First-principles data

[r2SCAN+rVV10] K3Al2P3 (P21/m): atomic volume = 25 Å³ per atom